Simulation summary

MgMoO4 (space group Cmcm), interstitial He
functional: r2SCAN
binding energy of one added He atom: -0.63 eV
volume that one added He atom takes up: 9.6 Å³
change of the cell's net moment with one He atom added: 0.00 μB

Sc8CS4 (space group R-3m, No. 166), helium in an interstitial position (He_i)
functional: r2SCAN
binding energy of one added He atom: -1.58 eV
volume that one added He atom takes up: 5.7 Å³
change of the cell's net moment with one He atom added: 0.00 μB